DFT results

## InCo3N in Pm-3m, No. 221
r2SCAN meta-GGA results
remark: metallic, and in good metals electrons carry most of the heat
κe at 300 K (Wiedemann–Franz, PBEsol): 25 W/mK
ratio of bulk to shear moduli (K/G): 2.03
longitudinal wave velocity: 6.25 km/s
S-wave velocity VS: 3.41 km/s
mean sound velocity vm: 3.80 km/s
θD: 507 K
minimum lattice thermal conductivity κ_min: 1.5 W/mK

## AlTiSc2N in P4/mmm, No. 123
r2SCAN meta-GGA results
remark: metallic, and in good metals electrons carry most of the heat
electronic heat conductivity λe at 300 K by the Wiedemann–Franz–Lorenz law: 21 W/mK
ratio of bulk to shear moduli (K/G): 1.40
longitudinal wave velocity: 8.15 km/s
S-wave velocity VS: 4.93 km/s
mean sound velocity vm: 5.45 km/s
θD: 644 K
minimum lattice thermal conductivity κ_min: 1.6 W/mK

## Sn3Pt2IrY3 in P-62m, No. 189
r2SCAN meta-GGA results
remark: metallic, and in good metals electrons carry most of the heat
electronic heat conductivity λe at 300 K by the Wiedemann–Franz–Lorenz law: 36 W/mK
ratio of bulk to shear moduli (K/G): 2.31
longitudinal wave velocity: 4.33 km/s
S-wave velocity VS: 2.27 km/s
mean sound velocity vm: 2.54 km/s
θD: 272 K
minimum lattice thermal conductivity κ_min: 0.64 W/mK

## Al3Rh4Ti in P4/mmm, No. 123
r2SCAN meta-GGA results
remark: metallic, and in good metals electrons carry most of the heat
κe at 300 K (Wiedemann–Franz, PBEsol): 39 W/mK
ratio of bulk to shear moduli (K/G): 2.90
longitudinal wave velocity: 6.15 km/s
S-wave velocity VS: 2.99 km/s
mean sound velocity vm: 3.35 km/s
θD: 418 K
minimum lattice thermal conductivity κ_min: 1.2 W/mK

## BaN2 in C2/c, No. 15
r2SCAN meta-GGA results
remark: metallic, and in good metals electrons carry most of the heat
electronic heat conductivity λe at 300 K by the Wiedemann–Franz–Lorenz law: 50 W/mK
ratio of bulk to shear moduli (K/G): 1.91
longitudinal wave velocity: 4.40 km/s
S-wave velocity VS: 2.44 km/s
mean sound velocity vm: 2.72 km/s
θD: 306 K
minimum lattice thermal conductivity κ_min: 0.74 W/mK

## Ti5Sc3N8 in R-3m, No. 166
r2SCAN meta-GGA results
remark: metallic, and in good metals electrons carry most of the heat
electronic heat conductivity λe at 300 K by the Wiedemann–Franz–Lorenz law: 32 W/mK
ratio of bulk to shear moduli (K/G): 1.36
longitudinal wave velocity: 10.2 km/s
S-wave velocity VS: 6.23 km/s
mean sound velocity vm: 6.89 km/s
θD: 949 K
minimum lattice thermal conductivity κ_min: 2.7 W/mK

## Co2B in I4/mcm, at 300 K
r2SCAN meta-GGA results
remark: metallic, and in good metals electrons carry most of the heat; the lattice part leaves out scattering by electrons, so may be too high
κe at 300 K (Wiedemann–Franz, PBEsol): 49 W/mK
κL along a: 16 W/mK
phonon thermal conductivity along b: 16 W/mK
κ_lat (c axis): 16 W/mK
experimental value: thermal conductivity = 14 W/(m K)

## Cd3Y in Cmcm, No. 63
r2SCAN meta-GGA results
remark: metallic, and in good metals electrons carry most of the heat
electronic heat conductivity λe at 300 K by the Wiedemann–Franz–Lorenz law: 38 W/mK
ratio of bulk to shear moduli (K/G): 2.51
longitudinal wave velocity: 3.57 km/s
S-wave velocity VS: 1.82 km/s
mean sound velocity vm: 2.04 km/s
θD: 213 K
minimum lattice thermal conductivity κ_min: 0.49 W/mK

## Dy2Al3Si2 in C2/m
r2SCAN meta-GGA results
remark: metallic, and in good metals electrons carry most of the heat
electronic heat conductivity λe at 300 K by the Wiedemann–Franz–Lorenz law: 47 W/mK
ratio of bulk to shear moduli (K/G): 1.30
longitudinal wave velocity: 5.73 km/s
S-wave velocity VS: 3.53 km/s
mean sound velocity vm: 3.89 km/s
θD: 436 K
minimum lattice thermal conductivity κ_min: 1.0 W/mK

## Al3PtLa in I4mm, No. 107
r2SCAN meta-GGA results
remark: metallic, and in good metals electrons carry most of the heat
electronic heat conductivity λe at 300 K by the Wiedemann–Franz–Lorenz law: 28 W/mK
ratio of bulk to shear moduli (K/G): 1.99
longitudinal wave velocity: 4.92 km/s
S-wave velocity VS: 2.70 km/s
mean sound velocity vm: 3.01 km/s
θD: 328 K
minimum lattice thermal conductivity κ_min: 0.77 W/mK

## Pt4PdLa in P-6m2, No. 187
r2SCAN meta-GGA results
remark: metallic, and in good metals electrons carry most of the heat
κe at 300 K (Wiedemann–Franz, PBEsol): 31 W/mK
ratio of bulk to shear moduli (K/G): 2.53
longitudinal wave velocity: 4.31 km/s
S-wave velocity VS: 2.19 km/s
mean sound velocity vm: 2.46 km/s
θD: 276 K
minimum lattice thermal conductivity κ_min: 0.69 W/mK

## PtPdRhNb in I-4m2, No. 119
r2SCAN meta-GGA results
remark: metallic, and in good metals electrons carry most of the heat
electronic heat conductivity λe at 300 K by the Wiedemann–Franz–Lorenz law: 35 W/mK
ratio of bulk to shear moduli (K/G): 2.42
longitudinal wave velocity: 5.35 km/s
S-wave velocity VS: 2.76 km/s
mean sound velocity vm: 3.09 km/s
θD: 372 K
minimum lattice thermal conductivity κ_min: 0.99 W/mK